crystal & symmetry & functional & remark & total magnetic moment per formula unit [μB] \\
\hline
W$_3$Mn & Cmmm & r2SCAN & another spin order may be lower & 2.30 \\
Ba$_3$RuMn$_2$O$_9$ & Cm & r2SCAN & other calculations of this phase find no net moment & 2.00 \\
Co2Pt2NiAl5 & Amm2 & HSE06 & another spin order may be lower & 2.59 \\
gadolinium hexaboride & Pm$\bar{3}$m & rev-vdW-DF2 & in its own antiferromagnetic order & 0.00 \\
CuZnCoFeS$_4$ & P2$_1$ & r2SCAN+rVV10 & - & 0.00 \\
IrCo3 & Pm-3m & PBEsol & doubtful & 3.96 \\
Ba$_2$YAlSe$_5$ & P2$_1$/m & r2SCAN+rVV10 & - & 0.00 \\
alpha-nickel(II) molybdate & - & BLYP & - & 2.00 \\